DFT results

crystal & space group & functional & result \\
\hline
niobium tantalum carbide NbTa2C3 & C2/m & PBEsol+DMFT & Sommerfeld parameter γ 4.410 mJ/(mol K²) \\
La-Au-Ga compound LaAuGa2 & Cmcm & DFT (r2SCAN) & E above hull 9 meV/atom; atomization energy per atom 4.05 eV per atom; electronic density of states at the Fermi level N(EF) 0.47 per eV per atom; γ_bare 4.44 mJ/(mol K²); crystal density 8.94 g cm⁻³; ΔEf with SOC -0.809 eV per atom \\
lanthanum zinc silicide LaZnSi & I-4m2 & DFT (r2SCAN) & E above hull 28 meV/atom; atomization energy per atom 4.05 eV per atom; electronic density of states at the Fermi level N(EF) 0.45 per eV per atom; γ_bare 3.18 mJ/(mol K²); crystal density 5.75 g cm⁻³ \\
cesium vanadium sulfide CsVS2 & C2/c & PBEsol+DMFT & Sommerfeld parameter γ 29.456 mJ/(mol K²) \\